First-principles data

crystal  space group  method  density of states at the Fermi energy [per eV per atom]
Sc3CuSe  C2/m  r²SCAN  0.50
monoclinic La2SiBC  P2_1/m  r²SCAN  0.55
La2CuSn3  Fmmm  r²SCAN  0.36
Ta8VGa2  C2/m  r²SCAN  0.80
Ta4Ru  I4/m  r²SCAN  0.57
tetragonal Sr-Pt-Ga-Al compound Sr2Pt4GaAl3  P-4m2  r²SCAN  0.46
monoclinic Ca6Ge2NS  P2_1/c  r2SCAN+rVV10  0.50
orthorhombic La4As2TeS  Imma  r2SCAN+rVV10  0.38
orthorhombic Ni-Pd-Zn compound Ni5PdZn6  Cmmm  r²SCAN  0.26
tetragonal La2IrPd3Ge4 (lanthanum iridium palladium germanide)  P4mm  r²SCAN  0.55
AgAuSn2  P21/m  r²SCAN  0.38
Au8In3  C2/m  r²SCAN  0.28
trigonal CsPaPt2Sb2 (cesium protactinium platinum antimonide)  P-3m1  r2SCAN+rVV10  0.55
orthorhombic Hf-Ti compound Hf2Ti  Pnma  r²SCAN  0.86
monoclinic V-Rh-Pt compound VRh2Pt8  C2/m  r²SCAN  1.12
monoclinic Y5S6 (yttrium sulfide)  C2/m  r²SCAN  0.37
SrScPd2Al  I-4m2  r²SCAN  0.64
tetragonal SrGaN (strontium gallium nitride)  P4/nmm  r²SCAN  0.17
cubic Sc-Ni-Zn-In compound ScNiZnIn  F-43m  r²SCAN  0.45
tetragonal Ta-Nb compound Ta2Nb  I4/mmm  r²SCAN  1.30
orthorhombic La-Pd-Zn-Al compound LaPdZnAl2  Imm2  r²SCAN  0.55
orthorhombic Y3BiSe (yttrium bismuth selenide)  Pnma  r2SCAN+rVV10  0.48
monoclinic Mg-Ni-Zn compound Mg2NiZn2  C2/c  r²SCAN  0.35
cubic Rh-Bi compound RhBi3  Im-3  r2SCAN+rVV10  0.057
orthorhombic LiNb8O14 (lithium niobium oxide)  Pbam  r²SCAN  0.17
cubic Sr-Au-Al compound Sr3Au4Al4  I-43m  r²SCAN  0.76
orthorhombic Zr2InB2 (zirconium indium boride)  Cmmm  r²SCAN  0.33
tetragonal Ca-Y-Cu compound Ca2YCu2  P4/mbm  r²SCAN  0.60
trigonal Au3Sb2 (gold antimonide)  P-3m1  r²SCAN  0.47
tetragonal Ba2Pd4AuSb3 (barium palladium gold antimonide)  P-4m2  r²SCAN  0.46
trigonal Ag-Zn-Ga compound Ag4Zn7Ga  P-3m1  r²SCAN  0.27
orthorhombic MnInZrSe3 (manganese indium zirconium selenide)  Cmcm  r²SCAN  0.33